DFT results

Within r2SCAN+rVV10 shifted to the HSE06 gap, 2Ha-TaSe₂ is found to have an ordinary-ray index of refraction at a wavelength of 589 nm of 2.94 and a RI at 589 nm (along c) of 2.78.
Within BLYP, YAlO₃ (Pnma, No. 62) is found to have a C33 of 343 GPa, a C44 of 126 GPa and a C66 of 149 GPa.